MgTe₁₋ₓSeₓ (x = 0.896) (P6₃mc), random alloy by r2SCAN+rVV10 -> average Mg–Te nearest-neighbor distance 2.75 angstrom, average Mg–Se nearest-neighbor distance 2.57 angstrom
FePd3Cd (Cmmm), (010) surface by DFT-r2SCAN -> workfunction 4.51 eV